DFT results

| crystal | symmetry | theory | remark | result | experiment |
|---|---|---|---|---|---|
| hcp lutetium | - | optB88-vdW | - | longitudinal sound speed 3.03 km s⁻¹; transverse sound velocity 1.81 km s⁻¹; Debye temperature (ΘD) 196 K | longitudinal speed of sound = 2.765 km/s (293 K), transverse speed of sound = 1.574 km/s (293 K), Debye temperature = 183.2 K (calorimetric, value at 0 K) |
| CrB-type ZrNi | - | MS2 | - | longitudinal sound speed 5.25 km s⁻¹; transverse sound velocity 2.43 km s⁻¹; Debye temperature (ΘD) 315 K | Debye temperature = 270 K (CrB type) |
| monoclinic Cu2GeS3 | Cc | BLYP | - | longitudinal sound speed 4.96 km s⁻¹; transverse sound velocity 2.77 km s⁻¹; Debye temperature (ΘD) 334 K | longitudinal speed of sound = 5.66 km/s (298 K, ultrasonic), Debye temperature = 254 K (300 K) |
| α-calcium | - | AM05 | - | longitudinal sound speed 4.20 km s⁻¹; transverse sound velocity 2.26 km s⁻¹; Debye temperature (ΘD) 212 K | longitudinal speed of sound = 4.39 km/s, transverse speed of sound = 2210 m/s (α (Cu type, fcc)), Debye temperature = 230 K (fcc) |
| amorphous B0.37Si0.32Ca0.31O1.505 | - | r²SCAN+rVV10 | a learned potential made the glass | longitudinal speed of sound 5.76 km s⁻¹; transverse sound velocity 3.08 km s⁻¹ | - |
| indium (In) | I4/mmm | rVV10 | - | longitudinal sound speed 2.36 km s⁻¹; transverse sound velocity 0.611 km s⁻¹; Debye temperature (ΘD) 64.5 K | longitudinal speed of sound = 2.56 km/s (polycrystal, 293 K), transverse speed of sound = 0.91 km/s, Debye temperature = 109 K (tetragonal, approximate) |
| nickel (Ni) | - | PBE+D3 | - | longitudinal sound speed 6.25 km s⁻¹; transverse sound velocity 3.40 km s⁻¹; Debye temperature (ΘD) 509 K | longitudinal speed of sound = 5.63 km/s (293 K, isotropic solid), transverse speed of sound = 2960 m/s (from measured elastic properties), Debye temperature = 440 K (calorimetric) |
| fluorite-type AuIn2 | - | revPBE+D3 | - | longitudinal sound speed 3.02 km s⁻¹; transverse sound velocity 1.42 km s⁻¹; Debye temperature (ΘD) 166 K | Debye temperature = 187 K (CaF2 type, calorimetric, extrapolated to 0 K) |
| amorphous Al0.62B0.32Mg0.06O1.47 | - | r²SCAN+rVV10 | a learned potential made the glass | longitudinal speed of sound 7.19 km s⁻¹; transverse sound velocity 3.98 km s⁻¹ | - |
| fct iron platinum | - | vdW-DF3-opt2 | - | longitudinal sound speed 4.82 km s⁻¹; transverse sound velocity 2.62 km s⁻¹; Debye temperature (ΘD) 362 K | FePt (L1_0, P4/mmm): Debye temperature = 340 K (correlated Debye model) |